Task: estimate the DFT-r2SCAN result for Y₂CuS [Cmcm, no. 63].
Answer: conventional cell volume (16 atoms) 344.8 Å³

Task: estimate the MACE-MPA-0 (machine-learned potential) result for ordered Ga₀.₅Al₀.₅Sb [P3m1, no. 156].
Answer: unit cell volume 357.9 Å³ and number of atoms in the cell 12

Task: estimate the r2SCAN+D3(BJ) result for Si₂TiS₃Se₃ [P3m1, no. 156].
Answer: volume of the conventional unit cell (9 atoms) 179.4 Å³

Task: estimate the DFT-PBEsol result for HfPbGe2O8 [Pmmm].
Answer: volume of the conventional unit cell 135.9 Å³ and number of atoms in the cell 12

Q: What does PET-MAD-S 1.6 (machine-learned potential) give for In₂BPSb₂ [C2/m, no. 12]?
A: The unit cell volume is 564.9 Å³, the number of formula units Z is 4 and the volume per atom is 23.54 Å³.

Task: estimate the DFT-r2SCAN result for HfCoSi2 [Pmmm].
Answer: unit cell volume 54.99 Å³ and number of formula units Z 1

Task: estimate the r2SCAN+rVV10 result for Tl₂AgAsS₄ [C2/c, no. 15].
Answer: unit-cell volume (32 atoms) 826.9 Å³ and volume per atom 25.84 Å³

Task: estimate the DFT-r2SCAN result for La₂Y₂Pt₂O [I4/mmm, no. 139].
Answer: conventional cell volume (14 atoms) 325.1 Å³

Task: estimate the SevenNet-l3i5 (machine-learned potential) result for PtAuGe₂ [Pnnm, no. 58].
Answer: volume of the unit cell 150.5 Å³ and number of formula units Z 2

Q: What does DFT-PBE give for BaSr₂Sn₃O₉ [Cmmm, no. 65]?
A: The cell volume is 423.9 Å³, the number of atoms in the cell is 30 and the volume per atom is 14.13 Å³.

Task: estimate the DFT-r2SCAN result for CaScIn [P6₃/mmc, no. 194].
Answer: cell volume 159.4 Å³ and number of atoms in the cell 6

Q: What does PBE+D3 give for 2H-SnS₂?
A: The unit cell volume (Z = 1) is 69.63 Å³.

Task: estimate the MS1 result for KScS₂ [R3̄m, no. 166].
Answer: volume of the conventional unit cell (hexagonal axes) 282.0 Å³, number of atoms in the cell 12 and volume per atom 23.50 Å³

Q: What does r2SCAN+U give for MgNiO₂ [Pnnm, no. 58]?
A: The unit cell volume (8 atoms) is 74.24 Å³.

Q: What does r2SCAN+D4 give for chalcopyrite CuGaSe₂ [I4̄2d, no. 122]?
A: The unit-cell volume (16 atoms) is 344.5 Å³.

Q: What does WC give for 2H-CuGaO₂?
A: The cell volume (Z = 2) is 88.62 Å³.

Q: What does DFT-r2SCAN give for Al₄AsSb₃ [I4̄2m, no. 121]?
A: The cell volume is 442.9 Å³ and the number of formula units Z is 2.

Task: estimate the DFT-r2SCAN result for Re₃OsN [P6̄m2, no. 187].
Answer: cell volume V (10 atoms) 125.8 Å³

Q: What does DFT-r2SCAN give for CsTaWN4 [P63]?
A: The unit cell volume (Z = 2) is 301.3 Å³.

Q: What does rigid-ion Morse (force field) give for CaTi₂O₅ [Cmcm, no. 63] (remark: doubtful: it relaxed to a cell whose proportions differ from the given one's by over 8%)?
A: The volume of the unit cell is 475.6 Å³ and the number of formula units Z is 4.

Task: estimate the r2SCAN+rVV10 result for ordered In₀.₈₇₅Ga₀.₁₂₅As [F4̄3m, no. 216].
Answer: cell volume (64 atoms) 1753 Å³ and volume per atom 27.39 Å³

Task: estimate the DFT-PBEsol result for Co₃Si₂ [R3̄m, no. 166].
Answer: unit-cell volume (hexagonal axes, Z = 6) 345.9 Å³ and volume per atom 11.53 Å³

Task: estimate the r2SCAN+rVV10 result for FeGa₃ [P4₂/mnm, no. 136].
Answer: unit cell volume 245.9 Å³ and number of formula units Z 4

Q: What does DFT-PBEsol give for La₂Ge₂S₃OCl₂ [Pm, no. 6]?
A: The unit cell volume is 281.7 Å³ and the number of atoms in the cell is 10.

Task: estimate the DFT-PBEsol result for Cd₃ZnTe₄ [Cm, no. 8].
Answer: conventional cell volume 521.3 Å³ and number of formula units Z 2

Q: What does PET-OMat-S (machine-learned potential) give for CaSrNb₂O₆ [P4/mmm, no. 123]?
A: The unit-cell volume is 134.8 Å³, the number of formula units Z is 1 and the volume per atom is 13.48 Å³.

Task: estimate the PET-OMat-S (machine-learned potential) result for Ti₅Cr [P4/mmm, no. 123].
Answer: conventional cell volume 97.80 Å³, number of atoms in the cell 6 and volume per atom 16.30 Å³

Task: estimate the DFT-PBEsol result for K₂H₂OS [Pm, no. 6].
Answer: unit cell volume (6 atoms) 114.8 Å³

Q: What does DFT-HSE06 give for CaRuO₄F [C2/m, no. 12]?
A: The unit cell volume (28 atoms) is 485.4 Å³ and the volume per atom is 17.33 Å³.

Q: What does DFT-r2SCAN give for YMgCo [P-62m]?
A: The conventional cell volume (Z = 3) is 185.3 Å³.

Task: estimate the r2SCAN+rVV10 result for Ni₄PdPt₃ [I4/mmm, no. 139].
Answer: unit cell volume (16 atoms) 206.9 Å³

Q: What does r2SCAN+U give for K₄Cu₃O₂(BO₃) [Pnma, no. 62]?
A: The cell volume (Z = 4) is 940.7 Å³ and the volume per atom is 18.09 Å³.